First-principles data

rhombohedral Ba2N (space group R-3m) by r2SCAN -> line resistivity at 8 nm linewidth and 300 K (square cross-section, r2SCAN) 74.2 micro-ohm cm
tetragonal AcOsN2 (space group P4/mmm) by r2SCAN -> line resistivity at 8 nm linewidth and 300 K (square cross-section, r2SCAN) 12.0 micro-ohm cm
tetragonal SrZnAl2Si (space group I4mm) by r2SCAN -> line resistivity at 8 nm linewidth and 300 K (square cross-section, r2SCAN) 44.5 micro-ohm cm
CrB-type ThPt by r2SCAN -> line resistivity at 8 nm linewidth and 300 K (square cross-section, r2SCAN) 24.8 micro-ohm cm